## InNaSiF6 in P312
PBEsol results
cell volume: 145.7 Å³
number of atoms in the cell: 9
volume per atom: 16.19 Å³

## CoSeBr in C2/m
rVV10 results
remark: doubtful: it relaxed to a cell whose proportions differ from the given one's by over 8%
unit cell volume: 254.0 Å³
number of formula units Z: 4

## α-lithium praseodymium tungstate
r²SCAN results
unit cell volume: 316.1 Å³
number of formula units Z: 2
volume per atom: 13.17 Å³

## zinc blende indium bismuthide
PBEsol results
unit cell volume (8 atoms): 301.0 Å³

## tantalum iridium germanide (TaIrGe) in P-43m
PBEsol results
conventional cell volume (Z = 4): 221.9 Å³
volume per atom: 18.49 Å³

## beta-bismuth monoiodide
r²SCAN+D4 results
conventional cell volume (16 atoms): 661.6 Å³

## Al2LiPS2 in Cmc2_1
r²SCAN results
conventional cell volume: 481.7 Å³
number of atoms in the cell: 24

## SrZnO2 in P3121
HSE06 results
conventional cell volume: 183.0 Å³
number of atoms in the cell: 12

## MnP-type rhodium germanide
r²SCAN+D4 results
unit cell volume: 119.4 Å³
number of atoms in the cell: 8

## Li2MnF6 in P42/mnm
CHGNet 0.3.0 (machine-learned potential) results
cell volume: 193.5 Å³
number of formula units Z: 2

## LiNbO3-type magnesium titanate
optPBE-vdW results
unit-cell volume (hexagonal axes, 30 atoms): 315.0 Å³

## lithium cobalt oxide (Li3CoO4) in P2/c
r²SCAN+U+rVV10 results
cell volume: 127.4 Å³
number of formula units Z: 2

## lanthanum yttrium gallium oxide (LaY2GaO6) in P3m1
PBE results
unit cell volume (Z = 1): 136.1 Å³

## cadmium zinc oxide (CdZn3O4) in P3m1
PBE+D3 results
cell volume V: 105.9 Å³
number of formula units Z: 1
volume per atom: 13.24 Å³

## rubidium silver sulfide (RbAgS) in P4/nmm
r²SCAN0 results
unit cell volume: 152.8 Å³
number of formula units Z: 2
volume per atom: 25.46 Å³

## barium silver ruthenium oxide (Ba2AgRuO6) in Pmc2_1
r²SCAN results
volume of the unit cell (20 atoms): 284.4 Å³
volume per atom: 14.22 Å³

## potassium calcium iodide (KCaI3) in R3c
r²SCAN+rVV10 results
conventional cell volume (hexagonal axes, 30 atoms): 1284 Å³
volume per atom: 42.81 Å³

## tin germanide (SnGe) in Cmc2_1
r²SCAN results
conventional cell volume: 224.3 Å³
number of formula units Z: 4

## indium gallium arsenide (In2GaAs3) in P3m1
MACE-MPA-0 (machine-learned potential) results
conventional cell volume (Z = 1): 167.0 Å³
volume per atom: 27.83 Å³

## Sc4Rh2Ga intermetallic in R-3m
PET-MAD-S 1.6 (machine-learned potential) results
volume of the conventional unit cell (hexagonal axes, Z = 3): 400.8 Å³

## Mg4SSeTe2 in P3m1
r²SCAN results
cell volume: 231.0 Å³
number of atoms in the cell: 8

## smithsonite (ZnCO3) in R-3c
HSEsol results
volume of the conventional unit cell (hexagonal axes): 274.2 Å³
number of atoms in the cell: 30

## iron indium sulfide (Fe2InS2) in I4/mmm
AM05 results
volume of the unit cell (Z = 2): 165.6 Å³

## lithium palladium arsenide (Li2PdAs) in F-43m
r²SCAN results
conventional cell volume: 220.3 Å³
number of formula units Z: 4
volume per atom: 13.77 Å³

## thallium lead trichloride (TlPbCl3) in Pnma
PBEsol results
cell volume (20 atoms): 565.8 Å³

## gold gallium selenide (AuGaSe2) in I-42d
r²SCAN+D3(BJ)-ATM results
cell volume V (Z = 4): 388.0 Å³
volume per atom: 24.25 Å³

## Hg3Bi2S2Cl8 in C2/m
HSE06+D3 results
cell volume (Z = 2): 782.1 Å³

## HfZn3 intermetallic in I4/mmm
WC results
volume of the unit cell (Z = 4): 245.5 Å³

## MoP in P-6m2
PBE results
unit-cell volume: 29.31 Å³
number of atoms in the cell: 2
volume per atom: 14.65 Å³

## TiGeO4 in Cmmm
LDA results
cell volume V: 116.6 Å³
number of atoms in the cell: 12
volume per atom: 9.717 Å³

## NbCu2Au15In2 intermetallic in Pm
HSE06 results
conventional cell volume (Z = 1): 347.0 Å³
volume per atom: 17.35 Å³

## ZrHf2GeO8 in I-42m
PBE0 results
volume of the conventional unit cell (24 atoms): 259.9 Å³
volume per atom: 10.83 Å³